Calculated properties

formula & space group & theory & result \\
\hline
Sr2Cu2SiGe & Pmm2 & vdW-DF2 & conventional cell volume 149.8 Å³; number of formula units Z 1 \\
Pt$_3$TaMg$_2$ & No. 123 & DFT (r2SCAN) & unit-cell volume 94.33 Å³; number of atoms in the cell 6 \\
VNb$_2$Ti$_2$N$_5$ & No. 156 & DFT (r2SCAN) & unit cell volume (Z = 1) 99.45 Å³; volume per atom 9.945 Å³ \\
BiLaLi & No. 194 & r2SCAN+rVV10 & conventional cell volume 161.5 Å³; number of formula units Z 2; volume per atom 26.91 Å³ \\
In$_4$PAs$_3$ & No. 6 & MACE-MPA-0 (machine-learned potential) & unit cell volume 231.0 Å³; number of formula units Z 1 \\
ScHgZnAl & F-43m & DFT (r2SCAN) & conventional cell volume (Z = 4) 290.0 Å³ \\
Ti$_5$YHfSc & No. 38 & DFT (r2SCAN) & unit cell volume 325.2 Å³; number of atoms in the cell 16 \\
Zn$_4$Te$_2$SSe & No. 38 & PBE+D3 & volume of the unit cell 397.7 Å³; number of atoms in the cell 16; volume per atom 24.85 Å³ \\
orthorhombic silicon diselenide & No. 72 & r2SCAN+rVV10 & unit cell volume 335.9 Å³; number of atoms in the cell 12 \\
Nb$_2$Ag$_2$N$_3$F$_3$ & No. 5 & DFT-PBEsol & unit cell volume (20 atoms) 254.8 Å³; volume per atom 12.74 Å³ \\
In$_{2}$AlGaTe$_{4}$ & P1 & DFT-PBEsol & unit cell volume (8 atoms) 236.0 Å³; volume per atom 29.50 Å³ \\
Ag$_8$TeCl$_6$ & No. 148 & DFT (r2SCAN) & unit cell volume (hexagonal axes) 1032 Å³; number of formula units Z 3 \\
FeGaCl6 & Cm & r2SCAN+U+rVV10 & cell volume V (16 atoms) 455.8 Å³; volume per atom 28.49 Å³ \\
Bi$_4$LiPt$_3$Sr$_2$ & No. 115 & DFT (r2SCAN) & unit cell volume (Z = 1) 258.0 Å³ \\
BiCdKBr$_6$ & No. 149 & TM & volume of the unit cell (9 atoms) 315.5 Å³ \\
Ga$_4$TeSe$_2$S & No. 160 & CHGNet 0.3.0+D3(BJ) (machine-learned potential) & unit cell volume (hexagonal axes) 573.6 Å³; number of atoms in the cell 24; volume per atom 23.90 Å³ \\